Computed values

With r²SCAN+rVV10, we obtain for monoclinic Tl3LaEr2Te6 (C2/m, monoclinic) an electron density of states mass of 2.9 m_e, an effective density of conduction states at 300 K of 1.2e+20 per cm³, a distance to the next conduction band of 0.00 eV, a hole mass of 0.25 m_e, a hole density of states mass of 0.24 m_e and an effective density of valence states at 300 K of 3e+18 per cm³. Calculations on free holes in monoclinic Ba2ZrTaS6 (P21/c, monoclinic) with r²SCAN + spin-orbit coupling (remark: The undoped crystal's own electrons and holes change the coefficient by 10 μV/K or more up to 10²¹ per cm³ at 300 K, up to 10²¹ at 600 K and up to 10²¹ at 900 K, and the second set's often at heavier doping and lower temperature too. Those values, of which some even have their sign reversed, hang on the overlap, and on giving electrons and holes the same relaxation time. r2SCAN can close a real gap. HSE06 gives these bands no gap) yield a Seebeck coefficient at 900 K (doping 1e+18 per cm³) of -29 μV/K, a Seebeck coefficient at 900 K (doping 1e+19 per cm³) of -29 μV/K, a Seebeck coefficient at 900 K (doping 1e+20 per cm³) of -30 μV/K and a Seebeck coefficient at 900 K (doping 1e+21 per cm³) of -38 μV/K. With r²SCAN, we obtain for tetragonal YScZn (P4/nmm, tetragonal) a net moment of 0.00 μB per atom. Calculations on orthorhombic MgSe2 (Pnnm, orthorhombic) with HSE06 yield a lowest optical phonon at the zone centre (negative if imaginary) of 56.54 cm⁻¹. With r²SCAN, we obtain for tetragonal Sn3O4 (P42/mbc, tetragonal) a density of 5.94 g/cm³, an energy above competing phases of 32 meV/atom and a cohesive energy of 4.55 eV/atom. Calculations on trigonal CsRb3Zn2H8 (P-3m1, trigonal) with r²SCAN yield a quadrupole coupling size (Zn) of 0.146 MHz and a highest NQR line (Zn) of 0.044 MHz. With r²SCAN+rVV10, we obtain for the (20-1) surface plane of monoclinic YMo2SbO9 (C2/c, monoclinic) a surface energy of 0.66 J/m². Calculations on triclinic ScSe2I2 (P-1, triclinic) with r²SCAN+rVV10 yield a mean Bader charge (Sc) of 1.76 e, a mean Bader charge (Se) of -0.28 e and a mean Bader charge (I) of -0.60 e. Calculations on a Cu_Sc center in delafossite CuScO2 (R-3m, rhombohedral) with HSE06 (remark: further charges may be stable) yield a transition level above valence band (-1/-2) of 2.26 eV and a transition level below conduction band (-1/-2) of 1.34 eV. With HSE06, we obtain for tetragonal Ir2NiGa (P4/mmm, tetragonal) a volume of 12.9 Å³ per atom. Calculations on trigonal Mg2SiO4 (P-3m1, trigonal) (+2% biaxial strain in the (0001) plane) with rigid-ion Morse (force field) yield an energy relative to the unstrained cell of 5.188 meV/atom and a mean in-plane stress, positive in tension of 3.685 GPa. With r²SCAN shifted to the HSE06 gap, we obtain for orthorhombic BaSr3Sn2 (Pmc21, orthorhombic) a refractive index at long wavelengths of 3.71, an electronic permittivity of 13.7, a refractive index at 589 nm of 3.69, a birefringence at long wavelengths of 0.064, a birefringence at 589 nm of 0.282 and an onset of direct absorption at 1 per μm of 0.64 eV.